Q: What does r2SCAN give for In2AlP2Bi in P-3m1, #164?
A: The conventional cell volume (6 atoms) is 133.9 Å³.

Task: estimate the r2SCAN result for MnGaAl in P42/mmc.
Answer: conventional cell volume (Z = 2) 97.32 Å³

Task: estimate the PBEsol+D3(BJ) result for SrLi in Pm-3m, #221.
Answer: conventional cell volume (2 atoms) 68.12 Å³ and volume per atom 34.06 Å³

Q: What does MACE-MPA-0 (machine-learned potential) give for SrCaZr2O6 in P4/mmm?
A: The conventional cell volume is 145.9 Å³, the number of atoms in the cell is 10 and the volume per atom is 14.59 Å³.